Computed values

With r²SCAN+rVV10 with HSE06 band edges, we obtain for an erbium vacancy defect in hexagonal PrErH$_2$Cl$_4$ in P-6m2 (assuming phase equilibrium with the bulk decomposition products) (remark: further charges may be stable) a defect formation energy at the valence band maximum (q = +1) of 2.42 eV, a defect formation energy at the valence band maximum (q = 0) of 5.33 eV, a defect formation energy at the valence band maximum (q = -1) of 7.08 eV and a defect formation energy at the valence band maximum (q = -3) of 17.18 eV.

Calculations on tetragonal Ca$_2$YAg$_3$ in P4/mmm with r²SCAN yield a L* value of 78, an a* (CIELAB colour) of -1, a CIELAB yellow-blue coordinate b* of 11 and a chroma in the CIE L*a*b* colour space of 11.

With SevenNet-0 (machine-learned potential), we obtain for VWIr2 in Cmmm a K$_0$ of 305 GPa.

Calculations on Li3FeO4 in P2/c with r²SCAN+U yield a C46 of -21.4 GPa.

With GGA-PBEsol, we obtain for YMg2Si2 in C2/m an E$_f$ of -0.4 eV per atom.

Calculations on Eu4CmO(BO3)3 in Cm with r²SCAN yield a hull distance of 22 meV atom⁻¹, a cohesive energy of 6.39 eV per atom, a mass density of 6.84 g cm⁻³, a M$_{tot}$ of 21 μB per formula unit and a formation energy with SOC of -3.075 eV per atom.

With OFR2, we obtain for full-Heusler Ru$_2$TiSi an E$_f$ of -0.9 eV per atom.

Calculations on tetragonal TaNb$_2$Rh$_3$ in P4/mmm with SevenNet-l3i5 (machine-learned potential) yield a K$_0$ of 231 GPa.